formula, symmetry, method, result
LiScCu₄, "F-43m, No. 216", r2SCAN meta-GGA, E_form -0.17 eV/atom
TaAu₃Po₄, "P-43m, No. 215", r2SCAN+rVV10, effective mass of electrons 0.21 m0